Within r2SCAN meta-GGA, MgZnGeO4 (P4122, No. 91) (calculated at 300 K) is found to have a median mean free path of heat-carrying phonons of 120 nm, a median phonon group velocity (heat-carrying modes) of 4.0 km s⁻¹ and a median phonon scattering time for heat-carrying modes of 26 ps. BaGe(BO3)2 (R-3, No. 148) (calculated at 300 K) was studied in r2SCAN meta-GGA, where its median mean free path of heat-carrying phonons equals 37 nm, its median phonon group velocity (heat-carrying modes) equals 3.1 km s⁻¹ and its median phonon scattering time for heat-carrying modes equals 14 ps. NiSb2O6 (P42/mnm) (at 600 K) was studied in r2SCAN+U, where its median mean free path of heat-carrying phonons equals 41 nm, its median phonon group velocity (heat-carrying modes) equals 3.8 km s⁻¹ and its median phonon scattering time for heat-carrying modes equals 9.7 ps. the silver vanadium oxide AgV2O6 (P-1, No. 2) (calculated at 600 K) was studied in r2SCAN meta-GGA, where its median mean free path of heat-carrying phonons equals 3.5 nm, its median phonon group velocity (heat-carrying modes) equals 2.9 km s⁻¹ and its median phonon scattering time for heat-carrying modes equals 1.6 ps. the barium platinum sulfide BaPt2S3 (P41212, No. 92) (calculated at 600 K) was studied in r2SCAN meta-GGA, where its median mean free path of heat-carrying phonons equals 3.1 nm, its median phonon group velocity (heat-carrying modes) equals 1.4 km s⁻¹ and its median phonon scattering time for heat-carrying modes equals 2.2 ps. lanthanum zirconium oxide (Fd-3m, No. 227) (calculated at 300 K) was studied in r2SCAN meta-GGA, where its median mean free path of heat-carrying phonons equals 20 nm, its median phonon group velocity (heat-carrying modes) equals 3.4 km s⁻¹ and its median phonon scattering time for heat-carrying modes equals 5.0 ps. the indium ruthenium oxide InRuO4 (P2/c, No. 13) (calculated at 600 K) was studied in r2SCAN meta-GGA, where its median mean free path of heat-carrying phonons equals 26 nm, its median phonon group velocity (heat-carrying modes) equals 3.1 km s⁻¹ and its median phonon scattering time for heat-carrying modes equals 7.7 ps. Within r2SCAN+U, cobalt blue (CoAl2O4) (calculated at 600 K) is found to have a median mean free path of heat-carrying phonons of 29 nm, a median phonon group velocity (heat-carrying modes) of 4.4 km s⁻¹ and a median phonon scattering time for heat-carrying modes of 6.0 ps. the Ba-Sn compound Ba2Sn (Pnma, No. 62) (calculated at 600 K) was studied in r2SCAN meta-GGA, where its median mean free path of heat-carrying phonons equals 5.5 nm, its median phonon group velocity (heat-carrying modes) equals 1.3 km s⁻¹ and its median phonon scattering time for heat-carrying modes equals 4.2 ps. Within r2SCAN meta-GGA, the calcium lanthanum palladium oxide CaLa2PdO6 (P21/c, No. 14) (calculated at 300 K) is found to have a median mean free path of heat-carrying phonons of 44 nm, a median phonon group velocity (heat-carrying modes) of 2.9 km s⁻¹ and a median phonon scattering time for heat-carrying modes of 11 ps. Within r2SCAN+rVV10, alpha-bismuth(I) bromide (calculated at 300 K) is found to have a median mean free path of heat-carrying phonons of 7.4 nm, a median phonon group velocity (heat-carrying modes) of 1.1 km s⁻¹ and a median phonon scattering time for heat-carrying modes of 8.3 ps. the lithium holmium oxide LiHoO2 (P21/c, No. 14) (calculated at 300 K) was studied in r2SCAN meta-GGA, where its median mean free path of heat-carrying phonons equals 45 nm, its median phonon group velocity (heat-carrying modes) equals 2.7 km s⁻¹ and its median phonon scattering time for heat-carrying modes equals 15 ps. Within r2SCAN+rVV10, the calcium bismuth arsenide Ca3BiAs (Pmmn, No. 59) (calculated at 300 K) is found to have a median mean free path of heat-carrying phonons of 4.6 nm, a median phonon group velocity (heat-carrying modes) of 1.7 km s⁻¹ and a median phonon scattering time for heat-carrying modes of 3.8 ps. SrFe3O(PO4)3 (P21/m, No. 11) (calculated at 300 K) was studied in r2SCAN+U, where its median mean free path of heat-carrying phonons equals 18 nm, its median phonon group velocity (heat-carrying modes) equals 2.7 km s⁻¹ and its median phonon scattering time for heat-carrying modes equals 6.4 ps. Within r2SCAN+rVV10, Ba4Ga2Te2S5 (P4/mbm, No. 127) (calculated at 300 K) is found to have a median mean free path of heat-carrying phonons of 36 nm, a median phonon group velocity (heat-carrying modes) of 2.1 km s⁻¹ and a median phonon scattering time for heat-carrying modes of 14 ps. Within r2SCAN+rVV10, the cesium terbium bromide Cs3Tb2Br9 (R-3c, No. 167) (calculated at 300 K) is found to have a median mean free path of heat-carrying phonons of 4.5 nm, a median phonon group velocity (heat-carrying modes) of 1.2 km s⁻¹ and a median phonon scattering time for heat-carrying modes of 3.7 ps. Within r2SCAN meta-GGA, the gadolinium manganese aluminum sulfide Gd3MnAlS7 (P63, No. 173) (calculated at 300 K) is found to have a median mean free path of heat-carrying phonons of 43 nm, a median phonon group velocity (heat-carrying modes) of 2.3 km s⁻¹ and a median phonon scattering time for heat-carrying modes of 16 ps. the barium scandium aluminum sulfide Ba2ScAlS5 (Cmc21, No. 36) (calculated at 300 K) was studied in r2SCAN+rVV10, where its median mean free path of heat-carrying phonons equals 32 nm, its median phonon group velocity (heat-carrying modes) equals 2.1 km s⁻¹ and its median phonon scattering time for heat-carrying modes equals 14 ps. orthorhombic silicon(IV) sulfide (calculated at 600 K) was studied in r2SCAN+rVV10, where its median mean free path of heat-carrying phonons equals 12 nm, its median phonon group velocity (heat-carrying modes) equals 6.6 km s⁻¹ and its median phonon scattering time for heat-carrying modes equals 2.0 ps. the scandium indium vanadium oxide ScIn2VO6 (R3, No. 146) (calculated at 600 K) was studied in r2SCAN+U, where its median mean free path of heat-carrying phonons equals 17 nm, its median phonon group velocity (heat-carrying modes) equals 3.3 km s⁻¹ and its median phonon scattering time for heat-carrying modes equals 4.4 ps. Within r2SCAN+U, the cobalt niobium oxide Co4Nb2O9 (P-3c1, No. 165) (calculated at 300 K) is found to have a median mean free path of heat-carrying phonons of 33 nm, a median phonon group velocity (heat-carrying modes) of 3.1 km s⁻¹ and a median phonon scattering time for heat-carrying modes of 7.7 ps. brownmillerite-type dicalcium ferrite (calculated at 600 K) was studied in r2SCAN+U, where its median mean free path of heat-carrying phonons equals 10 nm, its median phonon group velocity (heat-carrying modes) equals 3.5 km s⁻¹ and its median phonon scattering time for heat-carrying modes equals 3.0 ps. Within r2SCAN meta-GGA, Ca2RhSbO6 (P21/c, No. 14) (calculated at 600 K) is found to have a median mean free path of heat-carrying phonons of 14 nm, a median phonon group velocity (heat-carrying modes) of 3.6 km s⁻¹ and a median phonon scattering time for heat-carrying modes of 3.5 ps. Within r2SCAN meta-GGA, the lanthanum copper tungsten oxide LaCuW2O8 (P-1, No. 2) (calculated at 300 K) is found to have a median mean free path of heat-carrying phonons of 28 nm, a median phonon group velocity (heat-carrying modes) of 2.2 km s⁻¹ and a median phonon scattering time for heat-carrying modes of 10 ps.